crystal, symmetry, functional, remark, result
monoclinic FeTc2O8, C2/m, r2SCAN+rVV10, the magnetic order is undecided, total spin moment 4.00 μB/formula unit
orthorhombic silicon monotelluride, Pnma, r2SCAN+rVV10, -, total spin moment 0.00 μB per formula unit